Computed values

We ran DFT (r2SCAN) on weberite-type NbGd3O7 [C2221, #20] and found that its energy above the ground-state hull is 0.0 meV/atom, its E_coh per atom is 7.05 eV per atom and its ρ is 7.40 g/cm3.